Simulation summary

DFT-r2SCAN predicts that Ba2IrCuO6 (space group Fm-3m) has a unit cell volume (40 atoms) of 528.4 Å³.
DFT-PBE predicts that Ta3Cr2C (space group P4132) has a unit cell volume (24 atoms) of 340.6 Å³.
DFT-r2SCAN predicts that CsKO2Cl (space group Cm) has a conventional cell volume of 271.9 Å³ and a number of atoms in the cell of 10.
rigid-ion Morse (force field) predicts that ordered Sr0.5Ca0.5Zr0.5Ti0.5O3 (space group I-4) has a volume of the conventional unit cell of 253.4 Å³, a number of atoms in the cell of 20 and a volume per atom of 12.67 Å³.
DFT-PBEsol gives ordered CsAuTe0.5Se2.5 (space group C2) a conventional cell volume (20 atoms) of 621.9 Å³ and a volume per atom of 31.09 Å³.
DFT-r2SCAN gives Li2B3O2N2F (space group Cmc21) a unit cell volume (40 atoms) of 266.8 Å³.
DFT-PBEsol predicts that Y2S2Te (space group Immm) has a cell volume of 291.5 Å³ and a number of formula units Z of 2.
DFT-r2SCAN gives Ba2Nb7O8Se2 (space group I4/mmm) a unit cell volume of 599.3 Å³, a number of atoms in the cell of 38 and a volume per atom of 15.77 Å³.